Al1 Fe3 Pt2 (space group P2/m, monoclinic)
functional: r²SCAN
unit cell volume: 81.12 Å³
number of atoms in the cell: 6

lithium copper vanadate (space group Imma, orthorhombic)
functional: LDA
unit cell volume: 268.5 Å³
number of formula units Z: 4

Ag1 Au1 Cu4 Y6 (space group I4/mmm, tetragonal)
functional: MACE-MPA-0 (machine-learned potential)
unit cell volume: 532.9 Å³
number of atoms in the cell: 24

Ir3 Ni2 Ru1 (space group P3m1, trigonal)
functional: r²SCAN
unit cell volume (Z = 1): 78.35 Å³

TaCrP (space group Pnma)
functional: r²SCAN
unit cell volume: 161.4 Å³
number of formula units Z: 4

Ge4 Si3 Sn3 (space group Cm, monoclinic)
functional: PET-MAD-S 1.6 (machine-learned potential)
unit cell volume: 509.3 Å³
number of formula units Z: 2

rock salt zirconium carbide
functional: PBEsol
unit cell volume: 101.7 Å³
number of formula units Z: 4
volume per atom: 12.72 Å³

Cu1 S4 Zn1 (space group P21/c, monoclinic)
functional: PBE
unit cell volume: 206.7 Å³
number of formula units Z: 2

VMoGeSi3 (space group Amm2)
functional: WC
unit cell volume: 161.7 Å³
number of atoms in the cell: 12
volume per atom: 13.47 Å³

Ge1 Sn1 V2 (space group Pmm2, orthorhombic)
functional: PBEsol
unit cell volume: 151.8 Å³
number of formula units Z: 2
volume per atom: 18.97 Å³

FeO (space group C2/c)
functional: r2SCAN+U
unit cell volume (24 atoms): 247.4 Å³

La1 Li5 (space group F-43m, cubic)
functional: PBEsol
unit cell volume (24 atoms): 540.3 Å³
volume per atom: 22.51 Å³

Aurivillius-phase Bi2W2O9 (space group Pbcn, orthorhombic)
functional: r2SCAN+rVV10
unit cell volume (52 atoms): 690.0 Å³
volume per atom: 13.27 Å³

Hf1 Sn3 (space group Cmmm, orthorhombic)
functional: r²SCAN
unit cell volume: 422.9 Å³
number of formula units Z: 4

AgCd2GaS4 (space group I-42m)
functional: r²SCAN
unit cell volume: 374.9 Å³
number of atoms in the cell: 16
volume per atom: 23.43 Å³

As2 Be1 (space group P21/c, monoclinic)
functional: HSE06
unit cell volume: 460.9 Å³
number of atoms in the cell: 24